First-principles data

MnLa6Ge2S14 in P3 by DFT (r2SCAN) → Pugh's ratio B/G 1.95, compressional wave velocity 4.89 km/s, transverse sound velocity 2.70 km/s, v_m 3.01 km/s, Debye temperature (Θ_D) 312 K, minimum lattice contribution to the thermal conductivity 0.69 W m-1 K-1
α-GaGeTe by r²SCAN+rVV10 → V_zz at the Ga nucleus -7.50 ×10²¹ V/m², asymmetry parameter η of the Ga EFG tensor 0.00, Ga NQCC (absolute value) 31.0 MHz, highest Ga NQR frequency 15.5 MHz, V_zz at the Ge nucleus -2.71 ×10²¹ V/m², asymmetry parameter η of the Ge EFG tensor 0.00